Simulation summary

crystal; space group; system; theory; remark; result
FeIn₂Si; P6₃/mmc, #194; -; WC; -; "electronic density of states near the Fermi level (within about 0.2 eV) 0.567 states/eV per atom; spin polarisation near the Fermi level 42.68 %; max. atomic spin moment m_s 0.952 μ_B"
Rb₂FeF₅; Pnma, #62; -; r2SCAN+U; -; mean atomic spin moment of iron including its induced spin density 5 μ_B
La₂Pt₄InGe₃; P-4m2, #115; -; DFT (r2SCAN); -; "reflection dip wavelength λ_dip 580 nm; R at the reflectance dip 44 %"
C₂H₅Cl; P2₁/c, #14; -; r2SCAN+rVV10; -; "density of states effective mass for electrons 3.9 m₀; effective density of states at the conduction band edge at room temperature 1.9e+20 per cm³; ΔE to next CB 0.00 eV; valence-band hole effective mass 4.3 m₀; m*_DOS,h 7.2 m₀; effective density of states in the valence band at room temperature 4.8e+20 per cm³"
GaAlTeS; P3m1, #156; -; r2SCAN+rVV10 shifted to the HSE06 gap; -; "calculated absorption onset relative to the band gap 0.34 eV; direct absorption onset at α = 10 μm⁻¹ 2.87 eV; direct optical absorption coefficient α at λ = 589 nm 1.6 per μm; η_max of an ideal 0.5 μm thick solar cell (direct transitions only) 19.9 %"
rhombohedral KHoS₂ (10-14)/orthorhombic tin monosulfide (100) heterostructure; -; -; r2SCAN+rVV10 with HSE06 band edges; 4f levels left out; band offset VBM(KHoS₂) − VBM(SnS) -1.36 eV
Dy3ONS2; C2/m; -; DFT (r2SCAN); -; "m_e*[010] 0.43 m₀; electron effective mass along a direction 3° from [001] 2.3 m₀; electron eff. mass (3° off the (100) normal) 5.8 m₀"
BeZnSi₂P₄; I-4, #82; (110) facet, BeSiP₂ termination above ZnSiP₂, from the bulk band edges; DFT (r2SCAN); -; surface electron affinity (EA) 4.23 eV